Calculated properties

In experiments on Ta2O5 (phase not stated), the density is 8.2 g/cm³ (printed as specific gravity) and the cohesive energy is 7.16 eV per atom (atomization enthalpy at 298 K, from measured heats, thermochemical cycle). We ran r2SCAN+rVV10 on B-Ta2O5 (C2/c) and found that its density is 8.87 g/cm^3, its energy relative to competing phases is -132 meV/atom and its atomisation energy per atom is 7.55 eV per atom.

When AcGeF7 (P21/m) is calculated with DFT (r2SCAN), the mean Bader basin volume V_Bader of Ac is 20.7 Å3, the mean Bader basin volume V_Bader of Ge is 5.3 Å3 and the mean Bader basin volume V_Bader of F is 14.9 Å3.